formula, symmetry, case, theory, remark, result
K2Ca6Si4O15, P2/c, "vacant O site (Va_O), site 4g at 0.29 0.49 0.99", HSE06 hybrid DFT, further charges may be stable, ε(+2/0) − Ev 3.90 eV; Ec − ε(+2/0) 2.75 eV
LaYC4, Cmmm, -, PET-OMat-S (machine-learned potential), -, frequency of the lowest Γ-point optical mode (negative values denote imaginary frequencies) 70.22 cm⁻¹
B4NP2As, P3m1, -, GFN1-xTB (tight binding), -, frequency of the lowest Γ-point optical mode (negative values denote imaginary frequencies) 122.7 cm⁻¹
TiNiGa, P-62m, -, DFT (PBEsol), -, E_f -0.60 eV per atom
WCo7, P-6m2, at 600 K, r2SCAN meta-GGA, "metallic, and in good metals electrons carry most of the heat; by PBEsol, their part is 27 W/(m K) at 300 K; the lattice part leaves out scattering by electrons, so may be too high", "lattice thermal conductivity along the a axis 4.1 W/mK; κL,b 4.1 W/mK; lattice thermal conductivity along [001] 4.1 W/mK"
MgPtAl2, Cmcm, -, r2SCAN meta-GGA, -, ρ_calc 6.63 g/cm3; formation energy ΔEcp relative to the most competing phases -8 meV/atom; cohesive energy (E_coh) 4.42 eV per atom; total density of states (TDOS) at EF 0.32 per eV per atom
C10H12O8, P-1, at 1 GPa, HSE06+BSE, -, binding energy E_bind of the lowest momentum-direct exciton 2.478 eV; lowest optically allowed excitonic transition energy 3.009 eV
Ag2RhBr6, P-31m, -, r2SCAN+rVV10, -, EFG Vzz (Ag) 1.33 ×10²¹ V/m²; ηQ(Ag) 0.00; EFG Vzz (Rh) 1.73 ×10²¹ V/m²; ηQ(Rh) 0.00; EFG Vzz (Br) 28.9 ×10²¹ V/m²; ηQ(Br) 0.13
V2Ni9Ag, P4/mmm, -, r2SCAN meta-GGA, -, V 3d contribution to N(EF) in states per eV per V atom 0.30; Ni 3d contribution to N(EF) in states per eV per Ni atom 0.35; Ag 4d contribution to N(EF) in states per eV per Ag atom 0.14
Fe5Si, P-3m1, -, PBEsol+DMFT, -, largest local d moment surviving at long times in the paramagnet 2.210 μ_B; maximum equal-time d-shell moment 2.533 μ_B
"cubic SrTiO3(100) on monoclinic ZrSe3(001), coincidence cell 2", -, -, r2SCAN+rVV10, -, W_sep 0.439 J m-2; shortest interfacial contact distance 2.95 Å; interface dipole Δ 0.381 eV
Ca2BiIrO8, Cmmm, -, r2SCAN + spin-orbit coupling, "The undoped crystal's own electrons and holes change the coefficient by 10 μV/K or more up to 10¹⁹ per cm³ at 600 K and up to 10²⁰ at 900 K, and the second set's often at heavier doping and lower temperature too. Those values hang on the gap, and on giving electrons and holes the same relaxation time. r2SCAN usually makes a gap too narrow. HSE06 gives these bands a gap of 1.25 eV", thermopower of the undoped material at 300 K assuming DOS-proportional scattering 343 μV/K; thermopower of the undoped material at 600 K assuming DOS-proportional scattering 354 μV/K; thermopower of the undoped material at 900 K assuming DOS-proportional scattering 271 μV/K